Simulation summary

compound & space group & theory & ⟨ε$_2$^inter⟩ (800–2500 nm) \\
\hline
Pd12In3Bi & P4/mmm & r2SCAN & 39 \\